Within r2SCAN+rVV10, trigonal Sn3As2S6 in P-3, no. 147 is found to have a field gradient Vzz (As) of -17.7 ×10²¹ V/m², a field gradient's asymmetry (As) of 0.00, a quadrupole coupling size (As) of 133 MHz, a highest NQR line (As) of 66.6 MHz, a field gradient Vzz (S) of 12.9 ×10²¹ V/m² and a field gradient's asymmetry (S) of 0.65.

monoclinic Y6Si2TeS3 in C2/m, no. 12 was studied in r2SCAN, where its field gradient Vzz (Si) equals 0.23 ×10²¹ V/m², its field gradient's asymmetry (Si) equals 0.26, its field gradient Vzz (Te) equals 4.34 ×10²¹ V/m² and its field gradient's asymmetry (Te) equals 0.50.

monoclinic Mg2CdSe3 in Cc, no. 9 was studied in r2SCAN+rVV10, where its field gradient Vzz (Cd) equals 0.38 ×10²¹ V/m² and its field gradient's asymmetry (Cd) equals 0.31.

rhombohedral CsCmPo2 in R-3m, no. 166 was studied in r2SCAN+rVV10, where its field gradient Vzz (Cs) equals -8.33 ×10²¹ V/m², its field gradient's asymmetry (Cs) equals 0.00, its quadrupole coupling size (Cs) equals 0.690 MHz, its highest NQR line (Cs) equals 0.148 MHz, its field gradient Vzz (Po) equals -1.15 ×10²¹ V/m² and its field gradient's asymmetry (Po) equals 0.12.

Within r2SCAN, Y2GaSe in Cmcm is found to have a field gradient Vzz (Ga) of -4.87 ×10²¹ V/m², a field gradient's asymmetry (Ga) of 0.50, a quadrupole coupling size (Ga) of 20.1 MHz, a highest NQR line (Ga) of 10.5 MHz, a field gradient Vzz (Se) of -4.52 ×10²¹ V/m² and a field gradient's asymmetry (Se) of 0.42.

orthorhombic NaCaPaS4 in Imma, no. 74 was studied in r2SCAN+rVV10, where its field gradient Vzz (Na) equals -0.25 ×10²¹ V/m², its field gradient's asymmetry (Na) equals 0.47, its quadrupole coupling size (Na) equals 0.630 MHz, its highest NQR line (Na) equals 0.327 MHz, its field gradient Vzz (Ca) equals 1.49 ×10²¹ V/m² and its field gradient's asymmetry (Ca) equals 0.78.

tetragonal YbAtF in P4/nmm, no. 129 was studied in r2SCAN+rVV10, where its field gradient Vzz (At) equals -3.13 ×10²¹ V/m², its field gradient's asymmetry (At) equals 0.00, its field gradient Vzz (F) equals -0.43 ×10²¹ V/m² and its field gradient's asymmetry (F) equals 0.00.

ScNi2Sn in P63/mmc was studied in r2SCAN, where its field gradient Vzz (Sc) equals -1.97 ×10²¹ V/m², its field gradient's asymmetry (Sc) equals 0.00, its quadrupole coupling size (Sc) equals 10.5 MHz, its highest NQR line (Sc) equals 2.24 MHz, its field gradient Vzz (Ni) equals -3.93 ×10²¹ V/m² and its field gradient's asymmetry (Ni) equals 0.00.

orthorhombic Zn5Al in Amm2, no. 38 was studied in r2SCAN, where its field gradient Vzz (Al) equals 2.53 ×10²¹ V/m², its field gradient's asymmetry (Al) equals 0.10, its quadrupole coupling size (Al) equals 8.96 MHz and its highest NQR line (Al) equals 2.68 MHz.

Within r2SCAN, K3Li2RuF9 in P-3m1 is found to have a field gradient Vzz (Li) of 0.178 ×10²¹ V/m², a field gradient's asymmetry (Li) of 0.00, a quadrupole coupling size (Li) of 0.172 MHz, a highest NQR line (Li) of 0.086 MHz, a field gradient Vzz (Ru) of -25.3 ×10²¹ V/m² and a field gradient's asymmetry (Ru) of 0.00.

tetragonal CdZnSi2P4 in I-4, no. 82 was studied in r2SCAN, where its field gradient Vzz (P) equals -5.25 ×10²¹ V/m² and its field gradient's asymmetry (P) equals 0.88.

Within r2SCAN+U, triclinic KFe2Al3Si2O10(OH)2 in P1, no. 1 is found to have a field gradient Vzz (K) of 0.22 ×10²¹ V/m², a field gradient's asymmetry (K) of 0.51, a quadrupole coupling size (K) of 0.327 MHz and a highest NQR line (K) of 0.170 MHz.

Within r2SCAN, hexagonal CaHgSn in P63/mmc, no. 194 is found to have a field gradient Vzz (Ca) of 0.46 ×10²¹ V/m², a field gradient's asymmetry (Ca) of 0.00, a quadrupole coupling size (Ca) of 0.450 MHz, a highest NQR line (Ca) of 0.096 MHz, a field gradient Vzz (Sn) of -14.8 ×10²¹ V/m² and a field gradient's asymmetry (Sn) of 0.00.

monoclinic FrP2IO8 in C2/m, no. 12 was studied in r2SCAN, where its field gradient Vzz (Fr) equals -13.2 ×10²¹ V/m², its field gradient's asymmetry (Fr) equals 0.62, its field gradient Vzz (P) equals -5.32 ×10²¹ V/m², its field gradient's asymmetry (P) equals 0.09, its field gradient Vzz (I) equals -14.0 ×10²¹ V/m² and its field gradient's asymmetry (I) equals 0.13.

Within r2SCAN, cubic Rb6MgF8 in Fm-3m, no. 225 is found to have a field gradient Vzz (Rb) of 8.53 ×10²¹ V/m², a field gradient's asymmetry (Rb) of 0.64, a quadrupole coupling size (Rb) of 27.5 MHz, a highest NQR line (Rb) of 14.7 MHz and a field gradient Vzz (Mg) of 0.00 ×10²¹ V/m².

tetragonal W3Mo in P4/mmm, no. 123 was studied in r2SCAN, where its field gradient Vzz (Mo) equals 0.28 ×10²¹ V/m², its field gradient's asymmetry (Mo) equals 0.00, its quadrupole coupling size (Mo) equals 0.148 MHz and its highest NQR line (Mo) equals 0.044 MHz.